Task: estimate the r2SCAN result for Ga2Rh2La (No. 129).
Answer: cell volume V 188.2 Å³ and number of atoms in the cell 10

Task: estimate the PBEsol result for Ga2ScYN4 (No. 82).
Answer: cell volume V 216.0 Å³ and number of atoms in the cell 16

Task: estimate the r²SCAN+rVV10 result for YLa3O (No. 221).
Answer: cell volume V 137.8 Å³, number of formula units Z 1 and volume per atom 27.55 Å³

Task: estimate the PBE result for VSiCSn (P3m1).
Answer: cell volume V 71.82 Å³ and number of atoms in the cell 4

Q: What does vdW-DF3-opt2 give for BaGeO3 (barium germanate) (No. 148)?
A: The cell volume V (hexagonal axes, Z = 6) is 425.1 Å³ and the volume per atom is 14.17 Å³.

Task: estimate the rVV10 result for SnSb2Te4 (No. 166).
Answer: cell volume V (hexagonal axes, Z = 3) 708.0 Å³

Q: What does r2SCAN give for Ag2SbAlS4 (I-4)?
A: The cell volume V (16 atoms) is 386.5 Å³.

Q: What does r²SCAN-L give for K3O4F (No. 139)?
A: The cell volume V (16 atoms) is 275.1 Å³.

Task: estimate the r²SCAN+rVV10 result for Hf2NF2 (P-3m1).
Answer: cell volume V 62.15 Å³, number of formula units Z 1 and volume per atom 12.43 Å³

Q: What does PET-OMat-S (machine-learned potential) give for GaSc2N3 (No. 164)?
A: The cell volume V (Z = 2) is 131.5 Å³.

Q: What does r²SCAN-L give for CuAuY (No. 107)?
A: The cell volume V (Z = 2) is 117.3 Å³.

Task: estimate the r²SCAN+D4 result for HgBr2 (mercury(II) bromide) (No. 166).
Answer: cell volume V (hexagonal axes) 270.8 Å³ and number of formula units Z 3

Q: What does r2SCAN give for Rh2NiY3 (No. 164)?
A: The cell volume V is 236.6 Å³ and the number of atoms in the cell is 12.

Task: estimate the rev-vdW-DF2 result for GaBr2 (gallium(II) bromide) (No. 8).
Answer: cell volume V 393.4 Å³ and number of atoms in the cell 12

Task: estimate the r2SCAN result for Fe4Li5O8 (No. 1).
Answer: cell volume V 178.5 Å³ and number of formula units Z 1

Task: estimate the PBEsol+D4 result for BiAgF4 (No. 123).
Answer: cell volume V 88.95 Å³ and number of atoms in the cell 6